Simulation summary

| Compound | System | Method | Remark | Standard deviation over sites of the transition level above valence band (+1/0) [eV] | Standard deviation over sites of the transition level above valence band (0/-1) [eV] | Standard deviation over sites of the transition level above valence band (+1/-1) [eV] |
|---|---|---|---|---|---|---|
| a-Al40O60 | Br_{i} defect | DFT-HSE06 | this method failed its lab check; a learned potential made the glass | 0.18 | 0.27 | 0.11 |